According to r²SCAN, LiK$_3$S$_2$ (space group P$\bar{4}$m2) has an effective mass of electrons of 0.38 m_e. At the MS1 level, Mg$_6$AgGa$_2$ (space group P$\bar{6}$2m) shows a volume per atom of 20 Å³ per atom. At the r²SCAN level, Y$_4$MgAgZn$_2$ (space group R$\bar{3}$m) shows an electric field gradient V$_{zz}$ at Zn of 0.44 ×10²¹ V/m², an asymmetry parameter of the electric field gradient at Zn of 0.00, a Zn quadrupolar coupling constant C$_Q$ (absolute value) of 1.31 MHz and a highest ν$_{NQR}$(Zn) of 0.394 MHz. At the MS1 level, Ti$_2$GaN (space group P6$_3$/mmc) (uniaxial strain ∥ [1$\bar{1}$00]: -0.8%) shows a N(E) within ~0.2 eV of E$_F$ of 0.385 states/eV per atom. At the r²SCAN+rVV10 level, Ba$_2$MnTe$_3$ (space group Pnma) shows a gravimetric heat capacity (T = 300 K) of 0.209 J/(g K). According to r²SCAN, YCo4Si6 (space group I-42m) has a maximum ρλ over the transport axes of 52.9 ×10⁻¹⁶ Ω m². According to r²SCAN+rVV10, PtV$_2$Te$_6$ (space group C2/m) has a mean Bader atomic volume of platinum of 22.9 Å3, a mean Bader atomic volume of vanadium of 11.0 Å3 and a mean Bader atomic volume of tellurium of 30.8 Å3. At the r²SCAN with HSE06 band edges level, Nb3Sn on AlGaN2(000-1) (remark: this method failed its lab check) shows a Schottky barrier to the conduction band of 1.09 eV and a Schottky barrier to the valence band of 3.09 eV.